[r2SCAN] AlB4Mn2Mo (Pmmm, no. 47): electronic DOS in a window of about ±0.2 eV centered on the Fermi energy = 0.377 states/eV per atom, spin polarization near the Fermi level = -36.39 %, modulus of rigidity (Hill average) = 152.4 GPa, E_VRH = 371.3 GPa, max. atomic spin moment ms = 2.065 μ_B, νH = 0.218
[r2SCAN] La3Tl (Pm-3m, no. 221): mean Bader basin volume V_Bader of La = 29.8 Å³, mean Bader basin volume V_Bader of Tl = 41.4 Å³
[r2SCAN] wurtzite OZn (P63mc, no. 186), vacancy–H complex (V_Zn–H_i): binding energy Eb for V_Zn (q = -1) + H_i (q = +1) → (V_Zn–H_i) (q = 0) (energy released on pairing) = 2.25 eV, binding energy Eb for V_Zn (q = -2) + H_i (q = +1) → (V_Zn–H_i) (q = -1) (energy released on pairing) = 2.63 eV
[r2SCAN] Ti3Nb2Mo3 (Immm): C44 = 59.5 GPa, C55 = 11.4 GPa, C66 = 34.2 GPa
[PBEsol+D3] Hg2SSe2Zn (Cmc21, no. 36) (remark: doubtful: it includes the strain energy of another functional's geometry): ΔHf = -0.3 eV atom⁻¹
[r2SCAN+rVV10] C2H6SeSCl2 (P21, no. 4): E above hull = 43 meV atom⁻¹, atomisation energy per atom = 3.43 eV atom⁻¹, calculated density = 2.12 g/cm³
[PBEsol] Mg32TeSe25S6 (P-6m2): calculated density = 4.00 g/cm³, energy above the convex hull of competing phases = 24 meV atom⁻¹
[r2SCAN] AgGaZn (C2/m, no. 12): ε″ (interband, 3 eV) = 11, ε″ (interband, 5 eV) = 3.1
[r2SCAN] Fe3Rh (P4/mmm, no. 123): mean Bader basin volume V_Bader of Fe = 11.3 Å³, mean Bader basin volume V_Bader of Rh = 16.5 Å³
[r2SCAN] NiSiTa (Pnma, no. 62): calculated density = 11.19 g/cm³, energy above the convex hull of competing phases = -48 meV atom⁻¹, atomisation energy per atom = 6.47 eV atom⁻¹, DOS(EF) = 0.53 per eV per atom
[r2SCAN] HfZrIr2 (Cmcm): occupation n_5d per Hf atom = 2.9, Hf 5d-band center vs. EF (occupied states) = -2.83 eV, occupation n_4d per Zr atom = 3.0, Zr 4d-band center vs. EF (occupied states) = -3.52 eV, occupation n_5d per Ir atom = 8.0, Ir 5d-band center vs. EF (occupied states) = -3.23 eV
[r2SCAN+rVV10 with HSE06 band edges] orthorhombic MoO3, Cl replacing O, equilibrated with the material's decomposition phases, lattice site 4c (0.23, 0.25, 0.03) (remark: further charges may be stable): formation energy with the Fermi level at midgap = 1.34 eV
[r2SCAN] AgCa2Y (P4mm, no. 99): ε″ (interband, 3 eV) = 3.4, ε″ (interband, 5 eV) = 3.4
[r2SCAN+rVV10] BaS3Sn2 (P21/m, no. 11): mean Bader basin volume V_Bader of Ba = 26.1 Å³, mean Bader basin volume V_Bader of Sn = 23.9 Å³, mean Bader basin volume V_Bader of S = 29.2 Å³
[r2SCAN] AgCu3Rh2 (P4/mmm, no. 123): ΔHf = 0.1 eV atom⁻¹
[r2SCAN+rVV10] Ba2(C2HO4)2(C2O4)·2H2O (P21/c): B0 = 32 GPa
[r2SCAN] Ni5Rh6Ga (Immm): saturation magnetization = 0.69 T, electron spin polarisation at εF = -48 %
[r2SCAN] CuNiZr (Cmcm, no. 63), neutral Zr vacancy, zirconium-rich environment: formation energy without structural relaxation = 3.90 eV
[r2SCAN+rVV10 shifted to the HSE06 gap] Cs3F2I (Immm, no. 71): index of refraction for a-polarized light (589 nm) = 1.66, refractive index along the b axis at 589 nm = 1.66, n (E ∥ c, λ = 589 nm) = 1.64
[r2SCAN+rVV10] C24H16N2 (Cm, no. 8): B/G ratio = 2.44, longitudinal sound velocity = 3.83 km/s, transverse speed of sound = 1.97 km/s, average speed of sound = 2.21 km/s, Debye temperature = 313 K, κ_min = 0.98 W/(m·K)
[r2SCAN+rVV10] K3TlTh2S6 (C2/m): E above hull = 45 meV atom⁻¹, atomisation energy per atom = 4.82 eV atom⁻¹, calculated density = 4.71 g/cm³, formation energy with SOC = -1.780 eV atom⁻¹
[r2SCAN with hybrid band edges] a-Ti0.9Mg0.1O1.9 deposited on GaN (remark: a learned potential made the glass): valence-edge offset (barrier for holes) = 0.902 eV
[r2SCAN with HSE06 band edges] Ca2LaNbO6 (Pc, no. 7), Ce replacing Ca, Wyckoff 2a (0.23, 0.25, 0.75), at the chemical potential limit that most favors the defect (remark: further charges may be stable): energy of formation for net charge +2 with the electron chemical potential at the VBM = -6.74 eV, energy of formation for net charge +1 with the electron chemical potential at the VBM = -3.25 eV
[r2SCAN] P2O5 (Fdd2), at 600 K: cutoff frequency for 50% of the phonon heat transport in 100 nm grains = 183 cm⁻¹
[r2SCAN+rVV10] chalcopyrite CdSb2Si, calculated at 300 K: lattice contribution to the thermal conductivity = 5.9 W/(m·K), κ_lat without phonon-isotope scattering = 6.0 W/(m·K), lattice thermal conductivity including grain-boundary scattering (100 nm grains) = 2.7 W/(m·K), lattice heat diffusivity = 4.6 mm²/s, volumetric specific heat at constant volume = 1.29 MJ/(m³ K), heat-capacity-weighted anharmonic linewidth-to-frequency ratio in percent = 1.0
[r2SCAN] K2NiF4-type Ba2O4Zr, (110) facet, half a plane of O termination above Ba2ZrO2: calculated surface electronic gap = 3.46 eV
[r2SCAN] alpha-O7P2Sn2 (remark: has imaginary modes): ion-clamped dielectric constant = 3.37, refractive index = 1.84, birefringence = 0.040, normal-incidence reflectivity from ε∞ = 0.087, electronic part of the polarisability (αel) = 17.9 Å³ per formula unit, wavenumber of the highest-lying longitudinal polar phonon = 1206 cm⁻¹
[HSE06+D3(BJ)] Al2Cl2I3Br (P1): B0 = 20 GPa
[r2SCAN+rVV10] GeN4Si2 (P21/m, no. 11): magnetization M = 0.0 μ_B/atom
[r2SCAN + spin-orbit coupling] S2Tb (P21/c, no. 14) (remark: The undoped crystal's own electrons and holes change the coefficient by 10 μV/K or more up to 10¹⁸ per cm³ at 600 K and up to 10¹⁹ at 900 K, and the second set's often at heavier doping and lower temperature too. Those values hang on the gap, and on giving electrons and holes the same relaxation time. r2SCAN usually makes a gap too narrow. In the DFT code and without spin-orbit coupling, HSE06 gives these bands a gap of 1.06 eV): ratio of electrical conductivity to relaxation time along the highest-conductivity axis at 600 K without doping = 0.027 ×10¹⁸ per Ω m s, ratio of electrical conductivity to relaxation time along the highest-conductivity axis at 900 K without doping = 0.36 ×10¹⁸ per Ω m s, undoped σ/τ along the second-best conducting axis at 600 K = 0.018 ×10¹⁸ per Ω m s, undoped σ/τ along the second-best conducting axis at 900 K = 0.24 ×10¹⁸ per Ω m s, undoped electrical conductivity over relaxation time along the third principal axis at 600 K = 0.0056 ×10¹⁸ per Ω m s, undoped electrical conductivity over relaxation time along the third principal axis at 900 K = 0.075 ×10¹⁸ per Ω m s
[r2SCAN+U] CuF8NaPd2 (C2/m, no. 12): maximum spin moment within an atomic sphere = 0.79 μ_B
[r2SCAN+rVV10] CaS2Sr (P63/mmc, no. 194): average Bader charge of Sr = 1.50 e, average Bader charge of Ca = 1.52 e, average Bader charge of S = -1.51 e